Simulation summary

We ran r2SCAN+rVV10 on galenobismutite (PbBi2S4) and found that its electrons per atom (filled shells, S 3p) is 4.7 and its band centre from the valence band top (filled shells, S 3p) is -2.23 eV.
When Sn4PbHgSe6 in C2/m is calculated with PET-MAD-S 1.6 (machine-learned potential), the volume is 27.1 Å³ per atom.
We ran r2SCAN on Ag8TiSe6 in Pmn2_1 and found that its mean Bader basin volume (Ag) is 20.2 Å³, its mean Bader basin volume (Ti) is 11.0 Å³ and its mean Bader basin volume (Se) is 27.5 Å³.
When GaAlTeSe2 in Cc is calculated with HSE06, the calculated least direct gap is 1.60 eV.
We ran r2SCAN on NiInSb in F-43m (remark: metallic, and in good metals electrons carry most of the heat) and found that its electronic thermal conductivity by Wiedemann Franz at 300 K is 63 W/(m K), its bulk over shear modulus is 2.49, its longitudinal sound speed is 4.20 km/s, its transverse sound speed is 2.15 km/s, its mean sound speed is 2.41 km/s, its Debye temperature is 264 K and its minimum lattice thermal conductivity is 0.64 W/(m K).
We ran r2SCAN on ScNi4As2 in P4_2/mnm and found that its plasma energy is 2.9 eV, its root mean square Fermi speed is 0.29 ×10⁶ m/s, its coupling weighted logarithmic mean phonon energy is 17 meV, its coupling weighted root mean square phonon energy is 20 meV, its lambda times mean square phonon energy is 100 meV² and its phonon energy below which half of lambda lies is 18 meV.
When amorphous Ge0.9Mg0.1O1.9 on Ga2AsP is calculated with r2SCAN with hybrid band edges (remark: a learned potential made the glass; this method failed its lab check), the electron barrier is -0.108 eV and the hole barrier is 4.573 eV.
We ran r2SCAN+rVV10 on P213 RuSi(100) on P3121 GeO2(10-11) and found that its shortest distance across is 1.71 Å.
We ran HSE06 on a random solid solution of Ti0.125Zr0.875O2 in P2_1/c and found that its calculated band gap with spin-orbit coupling is 4.45 eV.
When K2Ta4O11 in R-3c is calculated with r2SCAN, the rms displacement along one axis at 0 K (K) is 0.054 Å, the rms displacement along one axis at 0 K (Ta) is 0.028 Å and the rms displacement along one axis at 0 K (O) is 0.054 Å.
We ran r2SCAN on ZnSc4Se3 in Cmmm and found that its elastic constant (C44) is 30.0 GPa, its elastic constant (C55) is 78.4 GPa and its elastic constant (C66) is 35.9 GPa.
When chalcopyrite ZnSiP2 in I-42d (uniaxial strain ∥ [110]: -2%) is calculated with HSE12s, the calculated smallest direct gap is 2.038 eV, the energy relative to the unstrained cell is 3.615 meV/atom and the uniaxial stress, positive in tension is -3.064 GPa. In the lab, unstrained ZnSiP2 (I-42d) shows a smallest direct gap of 3.03 eV (80 K, thermoreflection).